Task: estimate the r²SCAN+rVV10 result for SnIn4MgSe8 [No. 160] (remark: metallic, and in good metals electrons carry most of the heat).
Answer: bulk modulus divided by modulus of rigidity 4.28, longitudinal sound velocity 3.66 km/s, transverse elastic wave velocity vt 1.54 km/s, mean acoustic wave velocity 1.75 km/s, Debye temperature 174 K and minimum phonon thermal conductivity 0.42 W/(m·K)

Q: What does strained cells' stresses (r²SCAN+rVV10) give for spinel In2CdS4?
A: The AMSET input longitudinal modulus is 109 GPa.